Crystal	Space group	Theory	r2SCAN Ziman electron-phonon resistivity at 77 K, SOC-corrected where applicable [μΩ cm]
TaPd9Sn2	P4/mmm	the Boltzmann equation for a metal (r2SCAN, scaled by Ziman's formula, with PBEsol's spin-orbit correction)	7.16
LaPt5	P6/mmm	the Boltzmann equation for a metal (r2SCAN, scaled by Ziman's formula, with PBEsol's spin-orbit correction)	6.77